Computed values

Sr2CuZn4Ga3 [P-4m2] was studied in r²SCAN, where its electrons per atom (filled shells, Cu 3d) equals 9.8, its band centre from the Fermi level (filled shells, Cu 3d) equals -2.95 eV, its electrons per atom (filled shells, Zn 3d) equals 10, its band centre from the Fermi level (filled shells, Zn 3d) equals -7.45 eV, its electrons per atom (filled shells, Ga 4s) equals 1.6 and its band centre from the Fermi level (filled shells, Ga 4s) equals -6.30 eV. GaNb(PO4)2(SO4) [Cc] was studied in r²SCAN, where its electrons per atom (filled shells, Ga 4s) equals 0.5, its band centre from the valence band top (filled shells, Ga 4s) equals -8.33 eV, its electrons per atom (filled shells, Ga 4p) equals 0.8, its band centre from the valence band top (filled shells, Ga 4p) equals -5.95 eV, its electrons per atom (filled shells, Nb 4d) equals 2.5 and its band centre from the valence band top (filled shells, Nb 4d) equals -4.86 eV. Within r²SCAN, HfIrAl2 [Cmcm, #63] is found to have an electrons per atom (filled shells, Hf 5d) of 2.9, a band centre from the Fermi level (filled shells, Hf 5d) of -2.53 eV, an electrons per atom (filled shells, Ir 5d) of 8.1, a band centre from the Fermi level (filled shells, Ir 5d) of -3.23 eV, an electrons per atom (filled shells, Al 3p) of 2.3 and a band centre from the Fermi level (filled shells, Al 3p) of -3.52 eV. Within r²SCAN, ZrZnGe [I4/mmm, #139] is found to have an electrons per atom (filled shells, Ge 4p) of 3.3 and a band centre from the Fermi level (filled shells, Ge 4p) of -3.60 eV. Ba2(NO3)(OH)3 [P-62m, #189] was studied in r²SCAN, where its electrons per atom (filled shells, Ba 5p) equals 5.9, its band centre from the valence band top (filled shells, Ba 5p) equals -9.98 eV, its electrons per atom (filled shells, N 2p) equals 1.8, its band centre from the valence band top (filled shells, N 2p) equals -8.34 eV, its electrons per atom (filled shells, H 1s) equals 0.3 and its band centre from the valence band top (filled shells, H 1s) equals -4.22 eV. Within r²SCAN, Sc2Pd5Sn [Pbam, #55] is found to have an electrons per atom (filled shells, Sn 5p) of 3.0 and a band centre from the Fermi level (filled shells, Sn 5p) of -3.90 eV. Within r²SCAN, TiMnFeSb [F-43m] is found to have an electrons per atom (filled shells, Sb 5s) of 1.5, a band centre from the Fermi level (filled shells, Sb 5s) of -11.43 eV, an electrons per atom (filled shells, Sb 5p) of 3.9 and a band centre from the Fermi level (filled shells, Sb 5p) of -5.07 eV. MnPd3Al [Cmcm, #63] was studied in r²SCAN, where its electrons per atom (filled shells, Mn 3d) equals 5.4, its band centre from the Fermi level (filled shells, Mn 3d) equals -3.28 eV, its electrons per atom (filled shells, Pd 4d) equals 9.4, its band centre from the Fermi level (filled shells, Pd 4d) equals -3.33 eV, its electrons per atom (filled shells, Al 3p) equals 2.3 and its band centre from the Fermi level (filled shells, Al 3p) equals -3.84 eV. Within r²SCAN, MgCr2Ir3 [P4/mmm, #123] is found to have an electrons per atom (filled shells, Cr 3d) of 4.9, a band centre from the Fermi level (filled shells, Cr 3d) of -2.19 eV, an electrons per atom (filled shells, Ir 5d) of 8.1 and a band centre from the Fermi level (filled shells, Ir 5d) of -3.01 eV. Within r²SCAN, Sr3Cu2Fe2O5Se2 [I4/mmm, #139] is found to have an electrons per atom (filled shells, Se 4p) of 5.1 and a band centre from the valence band top (filled shells, Se 4p) of -3.68 eV. La3Al2Ge4 [C2/m, #12] was studied in r²SCAN, where its electrons per atom (filled shells, La 5d) equals 2.2, its band centre from the Fermi level (filled shells, La 5d) equals -2.31 eV, its electrons per atom (filled shells, La 4f) equals 0.2, its band centre from the Fermi level (filled shells, La 4f) equals -1.67 eV, its electrons per atom (filled shells, Al 3p) equals 2.0 and its band centre from the Fermi level (filled shells, Al 3p) equals -3.50 eV. Within r²SCAN, Sc3Zn3O [Fd-3m, #227] is found to have an electrons per atom (filled shells, Sc 3d) of 2.0, a band centre from the Fermi level (filled shells, Sc 3d) of -2.12 eV, an electrons per atom (filled shells, Zn 3d) of 9.9, a band centre from the Fermi level (filled shells, Zn 3d) of -7.54 eV, an electrons per atom (filled shells, O 2p) of 5.0 and a band centre from the Fermi level (filled shells, O 2p) of -6.61 eV. Ba6PdS5 [C2/m] was studied in r²SCAN+rVV10, where its electrons per atom (filled shells, Ba 5p) equals 6.0, its band centre from the valence band top (filled shells, Ba 5p) equals -12.56 eV, its electrons per atom (filled shells, Pd 4d) equals 9.8, its band centre from the valence band top (filled shells, Pd 4d) equals -1.25 eV, its electrons per atom (filled shells, S 3p) equals 5.5 and its band centre from the valence band top (filled shells, S 3p) equals -1.78 eV. Pd5ZnAl2 [Pbam] was studied in r²SCAN, where its electrons per atom (filled shells, Pd 4d) equals 9.4, its band centre from the Fermi level (filled shells, Pd 4d) equals -3.36 eV, its electrons per atom (filled shells, Zn 3d) equals 10, its band centre from the Fermi level (filled shells, Zn 3d) equals -7.40 eV, its electrons per atom (filled shells, Al 3p) equals 2.0 and its band centre from the Fermi level (filled shells, Al 3p) equals -4.25 eV. Within r²SCAN+rVV10, C11H14ClN3O [P2_1, #4] is found to have an electrons per atom (filled shells, N 2p) of 3.8, a band centre from the valence band top (filled shells, N 2p) of -6.90 eV, an electrons per atom (filled shells, Cl 3p) of 5.7 and a band centre from the valence band top (filled shells, Cl 3p) of -1.58 eV. C3H6O2 [Pnma, #62] was studied in r²SCAN+rVV10, where its electrons per atom (filled shells, C 2p) equals 2.7, its band centre from the valence band top (filled shells, C 2p) equals -4.96 eV, its electrons per atom (filled shells, H 1s) equals 0.7, its band centre from the valence band top (filled shells, H 1s) equals -5.20 eV, its electrons per atom (filled shells, O 2p) equals 4.7 and its band centre from the valence band top (filled shells, O 2p) equals -3.34 eV.